Computed values

DFT-PBEsol predicts that Co₂Ni₂PtAl₅ (space group P2/m, monoclinic) has a unit cell volume (Z = 1) of 120.7 Å³.
r2SCAN+rVV10 gives MgSc₂Te₄ (space group R3̄m, rhombohedral) a unit cell volume (hexagonal axes, Z = 3) of 609.2 Å³.
optPBE-vdW predicts that Cd₃Be₄S₆Se (space group R3m, rhombohedral) has a cell volume (hexagonal axes) of 826.9 Å³ and a number of atoms in the cell of 42.
DFT-HSE06 predicts that HgCr2Se4 (space group Fd-3m) has a cell volume V of 1268 Å³ and a number of atoms in the cell of 56.